1. NiAs-type ScTe (P6$_3$/mmc, hexagonal): DFT (r2SCAN) volumetric mass density 5.57 g/cm^3, ΔE vs. competing phases -12 meV per atom, cohesive energy per atom 4.48 eV per atom, N(E$_F$) 0.69 per eV per atom; vs experiment: density = 5.65 g/cm³ (hexagonal, 298 K)
2. rhombohedral RhBiO$_3$ (R3c, rhombohedral), calculated at 300 K: DFT (r2SCAN) phonon frequency below which 50% of the heat is carried 45 cm-1, phonon frequency below which 90% of the heat is carried 188 cm-1
3. cubic PdFe$_4$Cr (F$\bar{4}$3m, cubic): hybrid DFT (HSE06) mean atomic volume 14.0 Å^3/atom
4. tetragonal CuGeP$_2$ (I$\bar{4}$2d, tetragonal), (001)-plane biaxial strain: -1%: hybrid DFT (HSE06) mean atomic volume 18.6 Å^3/atom
5. orthorhombic Al$_2$ZnAu$_4$ (Pbam, orthorhombic): DFT (r2SCAN) imaginary part of the interband dielectric function at 0.5 eV 75, imaginary part of the interband dielectric function at 0.75 eV 45, imaginary part of the interband dielectric function at 1 eV 29, imaginary part of the interband dielectric function at 1.25 eV 26, imaginary part of the interband dielectric function at 1.5 eV 22, imaginary part of the interband dielectric function at 2 eV 19
6. anti-NiAs-type NbN, (10$\bar{1}$1) slab: DFT (r2SCAN) specific surface energy 2.40 J m-2
7. orthorhombic Al$_5$Ag$_3$ (Cmm2, orthorhombic): DFT-PBEsol (remark: without LO-TO splitting) ω$_{max}$(Γ) 312 cm-1
8. C20H32Cl2MnN4O12 (P-1): r²SCAN+rVV10 shifted to the HSE06 gap refractive index at 589 nm for light polarized along a 1.52, index of refraction at 589 nm for light polarized 30° from the c-axis 1.74, refractive index at 589 nm in a direction 22° from the b axis 2.24
9. NiAlSn (F-43m): DFT (r2SCAN) 450 nm reflectance 61 %, 550 nm reflectance 39 %, 633 nm reflectance 29 %, 650 nm reflectance 28 %
10. CaBi2O(BO3)2 (Pnma): r²SCAN+rVV10 electron mass parallel to the a-axis 0.30 m0, electron m* (∥ c) 0.81 m0, electron effective mass along b 1.7 m0
11. hexagonal InTi$_4$C$_2$P (P$\bar{6}$m2, hexagonal): hybrid DFT (HSE06) formation energy per atom -0.98 eV per atom
12. triclinic CH$_8$N$_4$O$_4$S (P$\bar{1}$, triclinic): r²SCAN+rVV10 mean atomic volume 8.4 Å^3/atom
13. tetragonal BiZr$_2$Sb$_2$ (P4/mbm, tetragonal): DFT (r2SCAN) reflection dip wavelength λ$_{dip}$ 440 nm, reflectivity at the dip wavelength 48 %
14. orthorhombic PtIr$_2$Rb$_2$Ge$_3$ (Cmcm, orthorhombic): DFT (r2SCAN) mean atomic volume 24.3 Å^3/atom
15. rhombohedral InGeSe (R$\bar{3}$m, rhombohedral), Se-site Cl (Cl$_\text{Se}$): DD-RSH-CAM (+1/0) charge transition level above the VBM 0.93 eV, (+1/0) charge transition level below the CBM 0.01 eV
16. orthorhombic Cu$_3$PS$_4$ (Pmn2$_1$, orthorhombic): DFT (r2SCAN) ion-clamped dielectric constant (r²SCAN) 8.63